DFT results

| compound | symmetry | theory | result |
|---|---|---|---|
| LaNiSb | P-6m2 | r²SCAN | unscreened plasma energy of free electrons 2.36 eV; least unscreened plasma energy over polarisations 2.03 eV; lowest plasmon 12.59 eV; sunlight absorbed by an opaque piece 55 %; daylight through a 10 nm film 37 %; width of hyperbolic range 0.00 eV |
| LaMgAu4In2 | R-3m | r²SCAN | bulk modulus 84 GPa |